Simulation summary

According to DFT-PBE, BaBC₇ (space group Amm2) has a unit cell volume (Z = 2) of 238.4 Å³.
At the hybrid DFT (HSE06) level, HfCoP (space group P-6m2) shows a unit cell volume (Z = 1) of 42.22 Å³ and a volume per atom of 14.07 Å³.
At the HSEsol level, Nb₅Pd₂ (space group I4/mmm) shows a unit cell volume (14 atoms) of 232.3 Å³.
At the hybrid DFT (HSE06) level, BeZn₅Se₆ (space group P3m1) shows a unit cell volume (Z = 1) of 265.7 Å³ and a volume per atom of 22.14 Å³.
At the rev-vdW-DF2 level, GeSb2Te4 (space group R3m) shows a unit cell volume (hexagonal axes) of 654.8 Å³ and a number of formula units Z of 3.
At the PET-MAD-S 1.6 (machine-learned potential) level, TaW (space group Cmmm) shows a unit cell volume of 67.42 Å³, a number of formula units Z of 2 and a volume per atom of 16.86 Å³.
According to DFT-PBEsol, CoAg (space group Cmmm) has a unit cell volume (Z = 2) of 55.42 Å³.
According to AM05, Pb₃Hg₃S₃TeSe₂ (space group P31m) has a unit cell volume (Z = 1) of 382.2 Å³.
At the PET-OMat-S (machine-learned potential) level, K4P3 (space group Cmcm) shows a unit cell volume of 864.7 Å³, a number of atoms in the cell of 28 and a volume per atom of 30.88 Å³.
At the optB86b-vdW level, RbCuSe (space group P6₃/mmc) shows a unit cell volume (Z = 2) of 155.7 Å³.
At the LAK level, Cs2InScS4 (space group P-3m1) shows a unit cell volume (8 atoms) of 217.7 Å³.
At the PET-OMat-S (machine-learned potential) level, GaAlS₃ (space group Imma) shows a unit cell volume of 370.5 Å³ and a number of atoms in the cell of 20.